First-principles data

| Crystal | Symmetry | System | Method | Result |
|---|---|---|---|---|
| InIr | Pm-3m, cubic | - | r2SCAN+SOC | density of states within about 0.4 eV of the Fermi level 0.508 states/eV per atom |
| Heusler GaMnCo2 | - | Ni atom occupying a Co lattice site, substituted fraction x = 1/16 | PBEsol | density of states within about 0.4 eV of the Fermi level 0.646 states/eV per atom; spin polarisation near the Fermi level 57.12 %; net spin moment of the cell 33.48 μB; largest spin moment on one atom 2.712 μB |
| Ta2RhAl3 | P63/mmc | - | r2SCAN+SOC | density of states within about 0.4 eV of the Fermi level 0.550 states/eV per atom |
| WTi2Si3C6 | P3m1, trigonal | lattice fixed to that of Hf2WSi3C6 | TASK | density of states within about 0.4 eV of the Fermi level 0.193 states/eV per atom |